Calculated properties

A (111)-oriented surface of Ta4WGe3 in I4/mcm was studied in r2SCAN meta-GGA, where its E_vac − EF equals 4.33 eV.